First-principles data

La6Mg5Be7P6N24 (P1, no. 1) was studied in an estimate of Ce³⁺'s light (r2SCAN+U ΔSCF and a learned potential's force constants, scaled to measurement), where its estimated energy of Ce³⁺'s 5d-4f emission equals 1.94 eV.
Nb4CoGa (Cmmm, no. 65) was studied in DFT-r2SCAN, where its bulk modulus equals 177 GPa.
Ta5Ga2P (I4/mcm, no. 140) was studied in DFT-r2SCAN, where its density equals 13.90 g/cm³, its energy above competing phases equals 87 meV/atom, its cohesive energy equals 6.55 eV/atom and its states at Fermi level equals 0.45 per eV per atom.
Sn2TeSe (P21/c, no. 14) (temperature: 300) was studied in Boltzmann equation in r2SCAN+rVV10, where its mean lattice thermal conductivity at 300 K by the Boltzmann equation in r2SCAN equals 0.99 W/(m K), its lattice thermal conductivity in its worst direction at 300 K by the Boltzmann equation in r2SCAN equals 0.66 W/(m K), its ratio of the best direction's lattice thermal conductivity to the worst's at 300 K by the Boltzmann equation in r2SCAN equals 2.11, its mean width of the phonons, as a share of their frequency, at 300 K by the Boltzmann equation in r2SCAN equals 1.98 % and its share of the lattice thermal conductivity that is tunnelling between modes at 300 K by the Boltzmann equation in r2SCAN equals 8.89 %.